Simulation summary

MACE-MPA-0 (machine-learned potential) run on CdAlNO [Pmc2₁] finished: volume of the unit cell = 104.6 Å³, number of formula units Z = 2, volume per atom = 13.07 Å³
GGA-PBEsol run on W₂RhCuAl₈ [P312] finished: volume of the unit cell = 175.5 Å³, number of formula units Z = 1
DFT-LDA run on Zr₃GeO₈ [I4̄2m] finished: volume of the unit cell (24 atoms) = 253.7 Å³
rigid-ion Morse (force field) run on CaSr₄O₅ [C2/m] finished: volume of the unit cell (20 atoms) = 325.6 Å³, volume per atom = 16.28 Å³